Simulation summary

r2SCAN meta-GGA predicts that the nickel cobalt palladium telluride NiCoPd2Te6 (#146) has a magnetisation of 0.077 T and a spin polarisation at Fermi level of -8 %.

HSE06 hybrid DFT gives InGaS3 (C2/m) a calculated layer band gap of 2.74 eV.

r2SCAN+rVV10 gives vanadium ditelluride (#12) a highest mode slope of 5.7 cm-1/GPa, a highest mode Gruneisen parameter of 0.67, a least Gruneisen parameter of modes from 50 cm-1 of 0.67 and a bulk modulus of 31 GPa.

r2SCAN meta-GGA predicts that NiPt2Cu5 (Pbam) has a nearest neighbours (Ni–Pt) of 2.58 Å, a nearest neighbours (Cu–Cu) of 2.59 Å and a nearest neighbours (Ni–Cu) of 2.59 Å.